## Al2InN3 (Cc, no. 9), holes
r2SCAN + spin-orbit coupling results
S (600 K, doping 1e+18 cm⁻³): 755 μV K⁻¹
S (600 K, doping 1e+19 cm⁻³): 557 μV K⁻¹
S (600 K, doping 1e+20 cm⁻³): 360 μV K⁻¹
S (600 K, doping 1e+21 cm⁻³): 174 μV K⁻¹

## rhombohedral perovskite AlBiO3, conduction electrons
r2SCAN + spin-orbit coupling results
S (600 K, doping 1e+18 cm⁻³): -586 μV K⁻¹
S (600 K, doping 1e+19 cm⁻³): -388 μV K⁻¹
S (600 K, doping 1e+20 cm⁻³): -199 μV K⁻¹
S (600 K, doping 1e+21 cm⁻³): -63 μV K⁻¹

## barite-type barium tetrafluoroberyllate, holes
HSE06 + spin-orbit coupling results
remark: The holes are so heavy that they may hop rather than move in bands, which the calculation assumes
S (600 K, doping 1e+18 cm⁻³): 907 μV K⁻¹
S (600 K, doping 1e+19 cm⁻³): 709 μV K⁻¹
S (600 K, doping 1e+20 cm⁻³): 510 μV K⁻¹
S (600 K, doping 1e+21 cm⁻³): 312 μV K⁻¹

## Li2In2GeS6 (Cc), holes
HSE06 + spin-orbit coupling results
S (600 K, doping 1e+18 cm⁻³): 683 μV K⁻¹
S (600 K, doping 1e+19 cm⁻³): 486 μV K⁻¹
S (600 K, doping 1e+20 cm⁻³): 295 μV K⁻¹
S (600 K, doping 1e+21 cm⁻³): 135 μV K⁻¹

## C3H4LiN7O (P-1), electrons
HSE06 + spin-orbit coupling results
S (600 K, doping 1e+18 cm⁻³): -650 μV K⁻¹
S (600 K, doping 1e+19 cm⁻³): -452 μV K⁻¹
S (600 K, doping 1e+20 cm⁻³): -256 μV K⁻¹
S (600 K, doping 1e+21 cm⁻³): -73 μV K⁻¹

## Y2Hf2O5Se2 (I4/mmm), holes
HSE06 + spin-orbit coupling results
S (600 K, doping 1e+18 cm⁻³): 529 μV K⁻¹
S (600 K, doping 1e+19 cm⁻³): 330 μV K⁻¹
S (600 K, doping 1e+20 cm⁻³): 139 μV K⁻¹
S (600 K, doping 1e+21 cm⁻³): 43 μV K⁻¹

## Mg4Se3S (Pm-3m, no. 221), conduction electrons
r2SCAN + spin-orbit coupling results
S (600 K, doping 1e+18 cm⁻³): -468 μV K⁻¹
S (600 K, doping 1e+19 cm⁻³): -279 μV K⁻¹
S (600 K, doping 1e+20 cm⁻³): -138 μV K⁻¹

## K3Nb3O12B2 (P31m, no. 157), holes
r2SCAN + spin-orbit coupling results
remark: The holes are so heavy that they may hop rather than move in bands, which the calculation assumes
S (600 K, doping 1e+18 cm⁻³): 886 μV K⁻¹
S (600 K, doping 1e+19 cm⁻³): 687 μV K⁻¹
S (600 K, doping 1e+20 cm⁻³): 489 μV K⁻¹
S (600 K, doping 1e+21 cm⁻³): 294 μV K⁻¹

## GaMgAgTe3 (Cm, no. 8), conduction electrons
r2SCAN + spin-orbit coupling results
remark: The undoped crystal's own electrons and holes change the coefficient by 10 μV/K or more up to 10¹⁸ per cm³ at 600 K and up to 10¹⁹ at 900 K, and the second set's often at heavier doping and lower temperature too. Those values hang on the gap, and on giving electrons and holes the same relaxation time. r2SCAN usually makes a gap too narrow. HSE06 gives these bands a gap of 0.97 eV
S (600 K, doping 1e+18 cm⁻³): -495 μV K⁻¹
S (600 K, doping 1e+19 cm⁻³): -322 μV K⁻¹
S (600 K, doping 1e+20 cm⁻³): -157 μV K⁻¹
S (600 K, doping 1e+21 cm⁻³): -42 μV K⁻¹

## Sr4As2O (I4/mmm, no. 139), conduction electrons
HSE06 + spin-orbit coupling results
S (600 K, doping 1e+18 cm⁻³): -444 μV K⁻¹
S (600 K, doping 1e+19 cm⁻³): -251 μV K⁻¹
S (600 K, doping 1e+20 cm⁻³): -95 μV K⁻¹

## NaAlP2O7 (sodium aluminium diphosphate) (P2_1/c, no. 14), holes
r2SCAN + spin-orbit coupling results
S (600 K, doping 1e+18 cm⁻³): 740 μV K⁻¹
S (600 K, doping 1e+19 cm⁻³): 541 μV K⁻¹
S (600 K, doping 1e+20 cm⁻³): 343 μV K⁻¹
S (600 K, doping 1e+21 cm⁻³): 146 μV K⁻¹

## Ca2Se3O8 (P-1, no. 2), conduction electrons
HSE06 + spin-orbit coupling results
S (600 K, doping 1e+18 cm⁻³): -713 μV K⁻¹
S (600 K, doping 1e+19 cm⁻³): -514 μV K⁻¹
S (600 K, doping 1e+20 cm⁻³): -316 μV K⁻¹
S (600 K, doping 1e+21 cm⁻³): -116 μV K⁻¹